monoclinic silver nickelate (space group #15) by AM05+SOC (remark: another spin order may be lower) -> magnetic moment 0.79 μB/formula unit
orthorhombic LaMg₂Cu (space group #63) by r²SCAN -> magnetic moment 0.00 μB/formula unit
cubic Cr₃PdN (space group #221) by OFR2 (remark: the magnetic order is undecided) -> magnetic moment 1.52 μB/formula unit
Ta4C3S2 (space group P3m1) by r²SCAN (remark: the magnetic order is undecided) -> magnetic moment 0.29 μB/formula unit
rhombohedral Sr₂₄Ca₇PbO₃₂ (space group #160) by PBE0 -> magnetic moment 0.00 μB/formula unit
tetragonal Mg₁₄Pt₁₆Tl₃ (space group #123) by r²SCAN -> magnetic moment 0.00 μB/formula unit
Ca2CrWO6 (space group P21/c) by r2SCAN+U+rVV10 -> magnetic moment 0.00 μB/formula unit
cubic potassium hexafluorocobaltate(III) (space group #225) by AM05 (remark: other calculations of this phase find no net moment) -> magnetic moment 4.0 μB/formula unit
cubic ZrCo₄Al (space group #216) by r²SCAN -> magnetic moment 5.37 μB/formula unit
TiMn2As (space group I41/amd) by GGA-PBE -> magnetic moment 0.00 μB/formula unit
cubic Na₂Sr₆Ir (space group #225) by r²SCAN (remark: the magnetic order is undecided) -> magnetic moment 0.34 μB/formula unit
SnSb4Se7 (space group P-3m1) by HSE06+D3 -> magnetic moment 0.00 μB/formula unit